Crystal & Symmetry & Functional & Result \\
\hline
InBiS$_{2}$ & C2/m & r2SCAN & volume of the unit cell (16 atoms) 417.0 Å³ \\
Cs$_{2}$SeS$_{2}$ & Cmc2$_{1}$ & HSE06 & conventional cell volume 733.6 Å³; number of atoms in the cell 20 \\
zinc metatitanate & P$\bar{1}$ & HSE06 & unit cell volume (Z = 2) 142.9 Å³; volume per atom 14.29 Å³ \\
MgTiGa$_{2}$ & P4/mmm & r2SCAN & cell volume (4 atoms) 66.68 Å³ \\